DFT results

formula & symmetry & system & theory & result \\
\hline
tetragonal Pt2Au(100) & I4/mmm, tetragonal & d_slab = 7.0 Å & PBEsol & N(E) within ~0.2 eV of EF 1.183 states/eV per atom \\
cubic Zr2CrAu & Fm-3m, cubic & - & WC & N(E) within ~0.2 eV of EF 1.030 states/eV per atom; mean carrier speed at the Fermi energy 2.821 10⁵ m/s \\
CaZnPtGe2 & I-4m2 & - & HSE06 & N(E) within ~0.2 eV of EF 0.293 states/eV per atom \\
cubic Sr3InO & Pm-3m, cubic & - & revTPSS & N(E) within ~0.2 eV of EF 0.935 states/eV per atom \\
trigonal AgCu2Al2 & P3m1, trigonal & - & LDA & N(E) within ~0.2 eV of EF 0.239 states/eV per atom \\
Ti2NbSi2 & P4/mbm & +3% uniaxial strain along [110], other dimensions held & r²SCAN+SOC & N(E) within ~0.2 eV of EF 0.461 states/eV per atom; E_strain 13.71 meV atom⁻¹; tension-positive uniaxial stress 9.149 GPa \\
Sc5SiS4 & I4/m & - & PBEsol & N(E) within ~0.2 eV of EF 0.413 states/eV per atom \\
tetragonal HfCuSi2 & P4/nmm, tetragonal & under biaxial strain of -2.4% in the (001) plane & MGGAC & N(E) within ~0.2 eV of EF 0.330 states/eV per atom \\
A15 trivanadium silicide & Pm-3n, cubic & under uniaxial strain of +0.8% in the [111] direction & r²SCAN & N(E) within ~0.2 eV of EF 1.441 states/eV per atom; E_strain 0.325 meV atom⁻¹; tension-positive uniaxial stress 1.278 GPa \\
cubic CuAg3 & Pm-3m, cubic & with the lattice vectors of PdAg3 & HSE06 & N(E) within ~0.2 eV of EF 0.234 states/eV per atom \\
trigonal Mg2Pd3Sb & P-3m1, trigonal & (0001)-plane biaxial strain: +2.4%, cell clamped out of plane & AM05+SOC & N(E) within ~0.2 eV of EF 0.355 states/eV per atom \\
tetragonal W2MoAl & P42/mmc, tetragonal & - & PBEsol & N(E) within ~0.2 eV of EF 0.424 states/eV per atom; modulus of rigidity (Hill average) 144.5 GPa; Young's modulus (Voigt–Reuss–Hill average) 365.6 GPa; elastic stiffness coefficient c11 517.6 GPa; elastic stiffness coefficient c12 123.7 GPa; elastic stiffness coefficient c13 137.6 GPa \\
tetragonal CuBaOH & P4/nmm, tetragonal & - & HSE06 & N(E) within ~0.2 eV of EF 0.016 states/eV per atom \\
In3GaN3Sb & P3m1 & - & rev-vdW-DF2 & N(E) within ~0.2 eV of EF 0.232 states/eV per atom \\
hexagonal Ta4TiN5 & P-6m2, hexagonal & - & LDA & N(E) within ~0.2 eV of EF 0.307 states/eV per atom \\
CsCl-type RhIn & - & under biaxial strain of -0.8% in the (110) plane & WC & N(E) within ~0.2 eV of EF 0.609 states/eV per atom; mean carrier speed at the Fermi energy 4.005 10⁵ m/s \\